Calculated properties

[DFT (r2SCAN)] Mn5BeTe6 (Cm) (remark: not the ground state): volume of the conventional unit cell (Z = 2) = 732.8 Å³, volume per atom = 30.53 Å³
[DFT (r2SCAN)] CaSc4Ga5 (P4/mmm): volume of the conventional unit cell (Z = 1) = 196.1 Å³